Computed values

hcp elemental cadmium was studied in HSE06 hybrid DFT, where its volume of the conventional unit cell (2 atoms) equals 44.36 Å³.

La2Pd2AgAl5 (space group Ibam, no. 72) was studied in r2SCAN meta-GGA, where its unit cell volume (40 atoms) equals 815.2 Å³.

Within r²SCAN+D3(BJ)-ATM, Au4H4SeS3 (space group Cm, no. 8) is found to have a volume of the conventional unit cell (24 atoms) of 452.1 Å³ and a volume per atom of 18.84 Å³.

wurtzite gallium mononitride was studied in DFT (PBE), where its unit-cell volume equals 47.05 Å³, its number of formula units Z equals 2 and its volume per atom equals 11.76 Å³.